a-Hf34.7Zr3.4O33.4N28.5
functional: r²SCAN+rVV10
remark: a learned potential made the glass
lattice vibrational entropy at 300 K: 2.50 k_B per atom
zero point energy E_ZP: 67.5 meV per atom

a-Y32.1Si6.6O61.3
functional: r²SCAN+rVV10
remark: a learned potential made the glass
lattice vibrational entropy at 300 K: 2.44 k_B per atom
zero point energy E_ZP: 67.2 meV per atom

amorphous germanium-tellurium-selenium (20 at.% Ge, 32 at.% Te and 48 at.% Se)
functional: r²SCAN+rVV10
remark: a learned potential made the glass
lattice vibrational entropy at 300 K: 5.30 k_B per atom
zero point energy E_ZP: 24.3 meV per atom

a-B0.333C0.667:H (10 at.% H, mass density 1.807 g cm⁻³)
functional: r²SCAN+rVV10
remark: a learned potential made the glass
lattice vibrational entropy at 300 K: 0.844 k_B per atom
zero point energy E_ZP: 158 meV per atom

a-Nb13.7Hf13.4Ta3.4O69.5
functional: r²SCAN+rVV10
remark: a learned potential made the glass
lattice vibrational entropy at 300 K: 2.36 k_B per atom
zero point energy E_ZP: 70.8 meV per atom

a-Sn23In9.2Al3.2O64.6
functional: r²SCAN+rVV10
remark: a learned potential made the glass
lattice vibrational entropy at 300 K: 2.37 k_B per atom
zero point energy E_ZP: 68.6 meV per atom

amorphous Si72La28 oxide
functional: r²SCAN+rVV10
remark: a learned potential made the glass
lattice vibrational entropy at 300 K: 2.08 k_B per atom
zero point energy E_ZP: 90.9 meV per atom

amorphous Hf90Zr10 oxide
functional: r²SCAN+rVV10
remark: a learned potential made the glass
lattice vibrational entropy at 300 K: 2.44 k_B per atom
zero point energy E_ZP: 67.5 meV per atom

a-IGZO (In:Zn:Ga = 47:30:23)
functional: r²SCAN+rVV10
remark: a learned potential made the glass
lattice vibrational entropy at 300 K: 2.66 k_B per atom
zero point energy E_ZP: 61.6 meV per atom

amorphous Ti47Zr27Al26
functional: r2SCAN
remark: a learned potential made the glass; some cells are partly ordered
lattice vibrational entropy at 300 K: 3.69 k_B per atom
zero point energy E_ZP: 35.9 meV per atom

amorphous Si80Ge12P8 oxide
functional: r²SCAN+rVV10
remark: a learned potential made the glass; the cells have voids
lattice vibrational entropy at 300 K: 1.77 k_B per atom
zero point energy E_ZP: 102 meV per atom

amorphous silicon-oxygen-hydrogen (85 at.% Si, 9 at.% O and 6 at.% H, mass density 2.171 g cm⁻³)
functional: r²SCAN+rVV10
remark: a learned potential made the glass
lattice vibrational entropy at 300 K: 2.33 k_B per atom
zero point energy E_ZP: 70.8 meV per atom

amorphous tin-selenium (15 at.% Sn and 85 at.% Se)
functional: r²SCAN+rVV10
remark: a learned potential made the glass
lattice vibrational entropy at 300 K: 5.35 k_B per atom
zero point energy E_ZP: 24.0 meV per atom

amorphous germanium-antimony-selenium (38 at.% Ge, 26 at.% Sb and 36 at.% Se)
functional: r²SCAN+rVV10
remark: a learned potential made the glass
lattice vibrational entropy at 300 K: 4.99 k_B per atom
zero point energy E_ZP: 25.1 meV per atom

amorphous germanium-silicon-antimony-selenium (27 at.% Ge, 22 at.% Si, 12 at.% Sb and 39 at.% Se)
functional: r²SCAN+rVV10
remark: a learned potential made the glass
lattice vibrational entropy at 300 K: 4.29 k_B per atom
zero point energy E_ZP: 34.2 meV per atom

amorphous tin-germanium-tellurium-selenium (11 at.% Sn, 12 at.% Ge, 39 at.% Te and 38 at.% Se)
functional: r²SCAN+rVV10
remark: a learned potential made the glass
lattice vibrational entropy at 300 K: 5.52 k_B per atom
zero point energy E_ZP: 21.9 meV per atom

a-Zr18.8Si18O42.3N20.9
functional: r²SCAN+rVV10
remark: a learned potential made the glass
lattice vibrational entropy at 300 K: 1.88 k_B per atom
zero point energy E_ZP: 87.5 meV per atom

a-AsSbSe3
functional: r²SCAN+rVV10
remark: a learned potential made the glass
lattice vibrational entropy at 300 K: 5.22 k_B per atom
zero point energy E_ZP: 23.8 meV per atom

amorphous gallium-tellurium-selenium (14 at.% Ga, 22 at.% Te and 64 at.% Se)
functional: r²SCAN+rVV10
remark: a learned potential made the glass
lattice vibrational entropy at 300 K: 5.28 k_B per atom
zero point energy E_ZP: 23.7 meV per atom

amorphous B66Zr16Al13Si5 oxynitride with 38% N
functional: r²SCAN+rVV10
remark: a learned potential made the glass
lattice vibrational entropy at 300 K: 1.49 k_B per atom
zero point energy E_ZP: 117 meV per atom

amorphous germanium-tellurium-selenium-sulfur (33 at.% Ge, 29 at.% Te, 7 at.% Se and 31 at.% S)
functional: r²SCAN+rVV10
remark: a learned potential made the glass
lattice vibrational entropy at 300 K: 4.62 k_B per atom
zero point energy E_ZP: 31.4 meV per atom

a-Si20.1Al10.8B5O64
functional: r²SCAN+rVV10
remark: a learned potential made the glass
lattice vibrational entropy at 300 K: 1.70 k_B per atom
zero point energy E_ZP: 104 meV per atom

a-Si17.5B14P3.5O64.9
functional: r²SCAN+rVV10
remark: a learned potential made the glass
lattice vibrational entropy at 300 K: 1.67 k_B per atom
zero point energy E_ZP: 114 meV per atom

a-Si24.4B8.3P1.7O65.6
functional: r²SCAN+rVV10
remark: a learned potential made the glass; the cells have voids
lattice vibrational entropy at 300 K: 1.67 k_B per atom
zero point energy E_ZP: 111 meV per atom

amorphous antimony-selenium (36 at.% Sb and 64 at.% Se)
functional: r²SCAN+rVV10
remark: a learned potential made the glass
lattice vibrational entropy at 300 K: 5.42 k_B per atom
zero point energy E_ZP: 21.8 meV per atom

a-C:H (42 at.% H, mass density 1.526 g cm⁻³)
functional: r²SCAN+rVV10
remark: a learned potential made the glass
lattice vibrational entropy at 300 K: 0.791 k_B per atom
zero point energy E_ZP: 223 meV per atom

amorphous germanium-arsenic-phosphorus-selenium (16 at.% Ge, 9 at.% As, 7 at.% P and 68 at.% Se)
functional: r²SCAN+rVV10
remark: a learned potential made the glass
lattice vibrational entropy at 300 K: 4.80 k_B per atom
zero point energy E_ZP: 29.2 meV per atom

amorphous iron-boron-carbon alloy (65 at.% Fe, 28 at.% B and 7 at.% C)
functional: r2SCAN
remark: a learned potential made the glass
lattice vibrational entropy at 300 K: 2.61 k_B per atom
zero point energy E_ZP: 59.0 meV per atom

amorphous iron-yttrium-silicon-boron alloy (60 at.% Fe, 19 at.% Y, 7 at.% Si and 14 at.% B)
functional: r2SCAN
remark: a learned potential made the glass
lattice vibrational entropy at 300 K: 3.45 k_B per atom
zero point energy E_ZP: 42.2 meV per atom

amorphous Co55B19P18Zr8
functional: r2SCAN
remark: a learned potential made the glass
lattice vibrational entropy at 300 K: 2.84 k_B per atom
zero point energy E_ZP: 52.9 meV per atom

amorphous iron-nickel-niobium alloy (63 at.% Fe, 23 at.% Ni and 14 at.% Nb)
functional: r2SCAN
remark: a learned potential made the glass; some cells are partly ordered
lattice vibrational entropy at 300 K: 3.67 k_B per atom
zero point energy E_ZP: 35.3 meV per atom

amorphous Si77Ti23 oxide
functional: r²SCAN+rVV10
remark: a learned potential made the glass
lattice vibrational entropy at 300 K: 1.80 k_B per atom
zero point energy E_ZP: 98.2 meV per atom